Computed values

compound  space group  functional  minimum direct gap minus fundamental gap from HSE06 with spin-orbit coupling [eV]  HSE06 energy gap without minus with spin-orbit interaction [eV]
Cd2SnSiAs4  I-4, no. 82  HSE06 with spin-orbit coupling  0.00  0.08